Computed values

Task: estimate the r2SCAN with spin–orbit coupling result for Zn2SnO4 [Cmmm] (remark: The undoped crystal's own electrons and holes change the coefficient by 10 μV/K or more up to 10¹⁸ per cm³ at 900 K, and the second set's often at heavier doping and lower temperature too. Those values hang on the gap, and on giving electrons and holes the same relaxation time. r2SCAN usually makes a gap too narrow. HSE06 gives these bands a gap of 2.49 eV).
Answer: σ/τ at zero doping and T = 900 K 0.0042 ×10¹⁸ per Ω m s

Task: estimate the r2SCAN with HSE06 band edges result for N_S in AgPS [Pnma, No. 62] (in the growth that favours it most).
Answer: E_form at the VBM (q = 0) 2.55 eV and E_form at the VBM (q = -1) 2.60 eV

Task: estimate the HSE06 with spin–orbit coupling result for holes in Ca3ZnO4 [Pmn21].
Answer: S at carrier concentration 1e+18 cm⁻³ and T = 300 K 751 uV/K, S at carrier concentration 1e+19 cm⁻³ and T = 300 K 552 uV/K, S at carrier concentration 1e+20 cm⁻³ and T = 300 K 354 uV/K and S at carrier concentration 1e+21 cm⁻³ and T = 300 K 152 uV/K

Task: estimate the DFT (r2SCAN) result for epsilon-SnCu3 [Pmmn, No. 59].
Answer: E_form 0.0 eV/atom
As measured, SnCu3 (Pmmn) has a formation enthalpy of -32.8 kJ/mol (orthorhombic Cu3Ti type).

Q: What does DFT (r2SCAN) give for NaMg3(HAsO4)2(AsO4) [C2/c]?
A: The electron effective mass is 0.45 m_0.

Task: estimate the hybrid DFT (HSE06) result for TiPbBa2O6 [Fm-3m, No. 225] (+2% biaxial strain in the (001) plane).
Answer: calculated minimum direct band gap 2.718 eV

Q: What does DFT (r2SCAN) give for tetragonal rutile VO2 (+2.4% shear strain between [110] and [001])?
A: The DOS within ~0.2 eV of E_F is 0.460 states/eV per atom, the near-E_F spin polarization is 100 %, the largest on-site spin moment is 1.120 μB, the E_strain is 2.294 meV per atom and the shear stress τ is 3.115 GPa.

Task: estimate the DFT (r2SCAN) result for CaCuSnS2 [Pm].
Answer: E_form -1.1 eV/atom

Q: What does r2SCAN+U give for weberite-type FeZnAg2F7?
A: The total magnetic moment per atom is 0.0 μB per atom.

Q: What does r2SCAN+rVV10 with HSE06 band edges give for P4/mmm FePt(101) on P21/c La2SiO5(010) (remark: this method failed a lab check: a barrier's change between two metals on one substrate)?
A: The n-SBH is 2.78 eV and the p-SBH is 3.46 eV.

Q: What does DFT (r2SCAN) give for Zn2CoLa4 [P21/m, No. 11]?
A: The total magnetic moment per atom is 0.0 μB per atom.

Task: estimate the HSE06 with spin–orbit coupling result for negative charge carriers (e⁻) in Tl4O3 [P21/m, No. 11].
Answer: maximum S²σ/τ at 300 K 4.7 ×10¹⁰ W/(m K² s), maximum S²σ/τ at 600 K 16 ×10¹⁰ W/(m K² s) and maximum S²σ/τ at 900 K 30 ×10¹⁰ W/(m K² s)

Task: estimate the DFT (r2SCAN) result for Zn4CdMg2O7 [R3m, No. 160] (-1.5% uniaxial strain along [0001]).
Answer: volume per atom 12 Å^3/atom

Q: What does r2SCAN+rVV10 with HSE06 band edges give for 1L Sb2Te3 supported on Co(0001) (remark: this method failed a lab check: a barrier's change between two contacts, against spectra)?
A: The n-SBH is -0.35 eV and the p-SBH is 1.084 eV.

Q: What does r2SCAN+U give for MnCuAgCl6 [C2/c, No. 15]?
A: The N_4d(E_F) of Ag in states/(eV·Ag atom) is 0.10, the N_3d(E_F) of Cu in states/(eV·Cu atom) is 0.005, the N_3d(E_F) of Mn in states/(eV·Mn atom) is 0.27 and the N_3p(E_F) of Cl in states/(eV·Cl atom) is 0.095.

Task: estimate the vdW-DF2 result for Pb5ZnSeTe5 [P3m1].
Answer: calculated band gap 0.7 eV